{"formula": "monoclinic ordered ZrSe0.5S1.5", "sg": "C2/m, no. 12", "case": "holes", "xc": "HSE06 with spin–orbit coupling", "maximum power factor per unit relaxation time (PF/τ) at 300 K [×10¹⁰ W/(m K² s)]": 11, "maximum power factor per unit relaxation time (PF/τ) at 600 K [×10¹⁰ W/(m K² s)]": 24, "maximum power factor per unit relaxation time (PF/τ) at 900 K [×10¹⁰ W/(m K² s)]": 36}